First-principles data

Formula & Symmetry & Theory & Unit cell volume (12 atoms) [Å³] & Volume per atom [Å³] \\
\hline
tungsten dioxide & P21/c, no. 14 & PBEsol & 118.3 & 9.855 \\